Simulation summary

## scheelite lutetium orthovanadate
optB88-vdW results
remark: doubtful: it includes the strain energy of another functional's geometry
ΔHf: -3.25 eV per atom

## CdMg5S6 (No. 12)
r²SCAN+rVV10 results
ΔHf: -1.53 eV per atom

## Ce3AsS5Cl2 (No. 9)
DFT (r2SCAN) results
ΔHf: -2.01 eV per atom

## NpSe2S (No. 11)
r²SCAN+rVV10 results
ΔHf: -1.33 eV per atom

## Y6SrTe8 (No. 225)
r²SCAN+rVV10 results
ΔHf: -1.66 eV per atom

## PtPdSc2 (No. 123)
DFT (r2SCAN) results
ΔHf: -1.12 eV per atom

## rock-salt barium selenide
r²SCAN+rVV10 results
ΔHf: -2.40 eV per atom
experiment: formation enthalpy = -89 kcal/mol, or -1.93 eV/atom (298.15 K)

## GaAl3N3P (No. 1)
DFT (r2SCAN) results
ΔHf: -1.02 eV per atom

## MgZnPbVO6 (R3)
DFT (r2SCAN) results
ΔHf: -2.03 eV per atom

## RbKTe5 (Cm)
PET-OMat-S (machine-learned potential) results
ΔHf: -0.54 eV per atom

## YCd4O(BO3)3 (Cm)
PBE+D3 results
ΔHf: -2.05 eV per atom

## ZnNiP (No. 216)
DFT (r2SCAN) results
ΔHf: -0.30 eV per atom

## ScLa3S4 (No. 221)
SevenNet-0 (machine-learned potential) results
ΔHf: -2.02 eV per atom

## Rb2SOF4 (No. 63)
DFT (r2SCAN) results
ΔHf: -2.26 eV per atom

## MgPb3Se4 (No. 166)
optB88-vdW results
remark: doubtful: it includes the strain energy of another functional's geometry
ΔHf: -0.75 eV per atom

## haydeeite (Cu3MgO6H6Cl2)
RPBE results
ΔHf: -0.93 eV per atom

## Cs2LaNpS4 (P-3m1)
r²SCAN+rVV10 results
ΔHf: -2.06 eV per atom

## Ga2MnTi (No. 123)
DFT (r2SCAN) results
ΔHf: -0.37 eV per atom

## Sn4Ni2Co (No. 166)
DFT (r2SCAN) results
ΔHf: -0.06 eV per atom

## MnLaGeO5 (No. 2)
r²SCAN+U results
ΔHf: -2.64 eV per atom

## Al2InPd8 (No. 12)
mBEEF results
remark: doubtful: it includes the strain energy of another functional's geometry
ΔHf: -0.69 eV per atom

## GaCd2NaO4 (No. 121)
DFT-PBEsol results
ΔHf: -1.47 eV per atom

## Ba3Zn4 (Cmcm)
DFT (r2SCAN) results
ΔHf: -0.17 eV per atom

## Au0.746Pt0.254 (Fm-3m), random alloy
DFT (r2SCAN) results
ΔHf: 0.02 eV per atom